Computed values

SnCdTeSe (P4/mmm); OFR2; unit-cell volume 106.9 Å³; number of formula units Z 1; volume per atom 26.73 Å³
NbV (No. 65); r²SCAN; unit cell volume (Z = 2) 63.04 Å³